Y$_4$Zr$_3$O$_{12}$ (space group P-1)
functional: r²SCAN
density: 5.41 g/cm³
energy above competing phases: -13 meV/atom
cohesive energy: 7.40 eV/atom

Na$_2$Fe$_2$MoO$_5$ (space group P-1)
functional: r²SCAN+U
density: 5.02 g/cm³
energy above competing phases: 36 meV/atom

Cs9Mo6Re5O40 (space group P1)
functional: r²SCAN
density: 4.44 g/cm³
energy above competing phases: 25 meV/atom
cohesive energy: 5.30 eV/atom

FeBeSi (space group I4mm)
functional: r²SCAN
density: 5.40 g/cm³
cohesive energy: 4.63 eV/atom
expt.: FeBeSi (Γ): density = 5.13 g/cm³

trirutile Al$_2$TeO$_6$
functional: r²SCAN+rVV10
density: 5.36 g/cm³
energy above competing phases: -131 meV/atom
cohesive energy: 5.46 eV/atom

AuTh2ON (space group I-4m2)
functional: r²SCAN
density: 11.37 g/cm³
energy above competing phases: 42 meV/atom
cohesive energy: 6.74 eV/atom
states at Fermi level: 0.59 per eV per atom

NaHgF$_6$ (space group I-4)
functional: r²SCAN
density: 4.52 g/cm³
cohesive energy: 2.16 eV/atom

BaSnSiS$_4$ (space group P2$_1$)
functional: r²SCAN+rVV10
density: 3.88 g/cm³
energy above competing phases: 12 meV/atom
cohesive energy: 4.53 eV/atom

Cs$_2$RbNpO$_5$ (space group Cmcm)
functional: r²SCAN
density: 5.73 g/cm³
energy above competing phases: 35 meV/atom
cohesive energy: 4.64 eV/atom

rhombohedral P
functional: r²SCAN+rVV10
density: 3.26 g/cm³
energy above competing phases: 54 meV/atom
cohesive energy: 3.49 eV/atom
states at Fermi level: 0.13 per eV per atom
expt.: P (P4 molecular solid): density = 1.82 g/cm³ (298 K); P (phase not stated): cohesive energy = 314.6 kJ/mol (enthalpy of atomisation)

Sr2PdAu (space group Fm-3m)
functional: r²SCAN
density: 7.48 g/cm³
energy above competing phases: 71 meV/atom
cohesive energy: 3.44 eV/atom
states at Fermi level: 0.53 per eV per atom

Eu$_2$RhPd (space group Amm2)
functional: r²SCAN
density: 9.02 g/cm³
energy above competing phases: 62 meV/atom
cohesive energy: 3.99 eV/atom
states at Fermi level: 1.88 per eV per atom

YbMgS$_2$ (space group P3m1)
functional: r²SCAN
density: 4.76 g/cm³
cohesive energy: 4.32 eV/atom

CaAuGa (space group Pnma)
functional: r²SCAN
density: 8.01 g/cm³
energy above competing phases: 7 meV/atom
cohesive energy: 3.55 eV/atom
states at Fermi level: 0.41 per eV per atom

Cu2TcO3 (space group C2/m)
functional: r²SCAN+rVV10
density: 6.36 g/cm³
cohesive energy: 4.91 eV/atom

InSe (space group C2/m)
functional: vdW-DF3-opt2
density: 4.82 g/cm³
energy above competing phases: 53 meV/atom
expt.: InSe (phase not stated): density = 5.55 g/cm³